NaTiPO5 in C2/c was studied in DFT-HSE06, where its unit-cell volume equals 359.9 Å³, its number of atoms in the cell equals 32 and its volume per atom equals 11.25 Å³. Within rev-vdW-DF2, MoTaTe₄ in P6̄m2 is found to have a unit-cell volume (Z = 1) of 156.5 Å³. K2CuMn2(SeH)Se3 in Aem2 was studied in DFT-r2SCAN, where its unit-cell volume equals 936.4 Å³, its number of formula units Z equals 4 and its volume per atom equals 23.41 Å³. Within r²SCAN+rVV10, AlB2-type yttrium diboride is found to have a unit cell volume (Z = 1) of 36.27 Å³ and a volume per atom of 12.09 Å³. Within r²SCAN+D4, AgHf₂Te₂ in I4/mmm is found to have a volume of the unit cell of 242.6 Å³, a number of atoms in the cell of 10 and a volume per atom of 24.26 Å³. Within PET-OMAD-S (machine-learned potential), BaSrFe₄P₄ in Cmmm is found to have a volume of the unit cell of 331.8 Å³ and a number of formula units Z of 2. Within revPBE+D3, rhombohedral boron carbide is found to have a volume of the unit cell (hexagonal axes) of 325.8 Å³ and a number of formula units Z of 9. Hf2Mo in C2/m was studied in SevenNet-l3i5 (machine-learned potential) (remark: doubtful: it relaxed to a cell whose proportions differ from the given one's by over 8%), where its unit cell volume equals 239.9 Å³ and its number of formula units Z equals 4.